Calculations on BiNbO4 (space group P-1) with BEEF-vdW (remark: doubtful: it includes the strain energy of another functional's geometry) yield a formation enthalpy of -2.19 eV atom⁻¹.

With HSE06, we obtain for HfPdP (space group P-62m) an electronic density of states near the Fermi level (within about 0.2 eV) of 0.406 states/eV per atom.

Calculations on WSeTe on phosphorene with r2SCAN+rVV10 with HSE06 band edges (remark: this method failed a lab check: barrier for holes) yield a valence-band edge of phosphorene above that of WSeTe of -0.643 eV.

With r2SCAN and r2SCAN+rVV10, we obtain for GaAlP2S8 (space group No. 16) a highest longitudinal-optic (LO) polar mode frequency of 597 1/cm.

Calculations on LaPaTe4 (lanthanum protactinium telluride) (space group No. 11) with r2SCAN+rVV10 yield a N(EF) with SOC of 0.35 per eV per atom.

Calculations on Ba5Ga2Sn intermetallic (space group No. 140) with r2SCAN yield a 5d-projected local density of states at the Fermi level per eV per barium atom of 0.42, a 4s-projected local density of states at the Fermi level per eV per gallium atom of 0.018, a 4p-projected local density of states at the Fermi level per eV per gallium atom of 0.51, a 5s-projected local density of states at the Fermi level per eV per tin atom of 0.008 and a 5p-projected local density of states at the Fermi level per eV per tin atom of 0.15.

With r2SCAN+SOC, we obtain for CuHg2AlTe4 (copper mercury aluminum telluride) (space group No. 31) (remark: The undoped crystal's own electrons and holes change the coefficient by 10 μV/K or more up to 10¹⁸ per cm³ at 600 K and up to 10¹⁹ at 900 K, and the second set's often at heavier doping and lower temperature too. Those values, of which some even have their sign reversed, hang on the gap, and on giving electrons and holes the same relaxation time. r2SCAN usually makes a gap too narrow. HSE06 gives these bands a gap of 0.80 eV) an intrinsic carrier concentration ni at T = 300 K of 1.6e+15 per cm³, an intrinsic carrier concentration ni at T = 600 K of 1.9e+17 per cm³ and an intrinsic carrier concentration ni at T = 900 K of 1.4e+18 per cm³.

With r2SCAN+SOC, we obtain for Cr5Al (space group Cmmm) a magnetocrystalline anisotropy constant of 0.012 MJ/m³, a magnetic anisotropy energy (MAE) of 0.0012 meV per magnetic atom, a magnetic anisotropy field HK of 0.067 T, a magnetic hardness parameter of 0.28, a BH_max limit of 20 kJ/m³ and a spin contribution to the magnetization of 0.44 T.